Simulation summary

r2SCAN + spin-orbit coupling predicts that electrons in half-Heusler TiIrAs (space group F-43m) (remark: The undoped crystal's own electrons and holes change the coefficient by 10 μV/K or more up to 10¹⁸ per cm³ at 900 K, and the second set's often at heavier doping and lower temperature too. Those values hang on the gap, and on giving electrons and holes the same relaxation time. r2SCAN usually makes a gap too narrow. HSE06 gives these bands a gap of 1.42 eV) has a Seebeck coefficient S at T = 600 K and doping concentration 1e+18 cm⁻³ of -688 uV/K, a Seebeck coefficient S at T = 600 K and doping concentration 1e+19 cm⁻³ of -492 uV/K, a Seebeck coefficient S at T = 600 K and doping concentration 1e+20 cm⁻³ of -311 uV/K and a Seebeck coefficient S at T = 600 K and doping concentration 1e+21 cm⁻³ of -171 uV/K.
r2SCAN predicts that CuPtNb (space group #187) has a density of states at the Fermi energy including spin-orbit interaction of 0.64 per eV per atom and a cohesive energy with SOC of 5.56 eV atom⁻¹.
M05-2X predicts that CuAl2SbSe2 (space group I-4m2) (on the lattice of CuAl2AsSe2) has a theoretical VBM–CBM gap of 3.68 eV.
r2SCAN+rVV10 predicts that W(100)/ML BiOBr has an ideal work of separation (unrelaxed) of 0.948 J/m^2, an out-of-plane spacing between the 2D layer and the electrode of 2.439 Å, a contact work function of 4.252 eV and a change in E_vac after adding the 2D layer of -0.073 eV.
r2SCANh predicts that Ga12In8YLa11O48 (space group #22) has a magnetic moment of 0.00 μ_B/atom.
r2SCAN gives GaPd2La (space group #33) a density of 8.81 g/cm3, a decomposition energy (negative if stable) of -26 meV/atom, an energy of cohesion of 4.64 eV atom⁻¹ and a DOS(E_F) of 0.42 per eV per atom.
r2SCAN predicts that CuPt14Mn (space group #123) has a Pt–Cu nearest-neighbor distance of 2.73 Å, a nearest-neighbour Pt–Pt distance of 2.73 Å and a Mn–Pt nearest-neighbor distance of 2.74 Å.
r2SCAN+rVV10 gives Bi5Ca8As (space group #82) a Ca–As nearest-neighbor distance of 3.02 Å and a Ca–Bi nearest-neighbor distance of 3.18 Å.